DFT results

[PET-MAD-S 1.6 (machine-learned potential)] LiMgPtSb (space group F-43m) (remark: without LO-TO splitting): maximum zone-center phonon frequency (no LO-TO splitting) = 329 cm^-1
[r2SCAN+rVV10] C₁₀H₁₅Cl₂CrO (space group No. 2): saturation magnetization = 0.041 T
[r2SCAN+U] FrCoPO4 (space group Pna21): formation energy from the elements = -2.2 eV/atom
[r2SCAN] KNaCuSi4O10 (space group P-1): largest phonon frequency in the Brillouin zone = 1190 cm^-1, highest zone-center longitudinal optical phonon frequency = 1189 cm^-1, phonon band center = 470 cm^-1, Debye temperature θD from the average phonon frequency = 902 K, largest phonon DOS gap = 162 cm^-1, ZPE = 87.4 meV/atom